Simulation summary

CaLa3Co2O8 (Cm) by r²SCAN+U => Néel transition temperature 188 K, magnetic transition temperature from mean-field theory (MFT) 484 K, Curie–Weiss temperature 457 K, width of the magnon spectrum 223 meV; vs expt.: La1.5Ca0.5CoO4 (alloy): Néel temperature = 52 K (single crystal, neutron scattering)
YNiNpO6 (P-31c) by r²SCAN+U => Néel transition temperature 5.0 K, magnetic transition temperature from mean-field theory (MFT) 6.4 K, Curie–Weiss temperature 2.8 K, width of the magnon spectrum 2.3 meV, maximum magnon velocity v_max 0.47 km s⁻¹, lowest magnon velocity 0.35 km s⁻¹
CuMg2WO6 (P1) by r²SCAN+U => Néel transition temperature 7.2 K, magnetic transition temperature from mean-field theory (MFT) 13 K, Curie–Weiss temperature -0.093 K, width of the magnon spectrum 10 meV, maximum magnon velocity v_max 3.6 km s⁻¹, lowest magnon velocity 0.35 km s⁻¹
Mn2SiB2 (Cmmm) by r²SCAN => Néel transition temperature 1230 K, magnetic transition temperature from mean-field theory (MFT) 1700 K, width of the magnon spectrum 658 meV, maximum magnon velocity v_max 95 km s⁻¹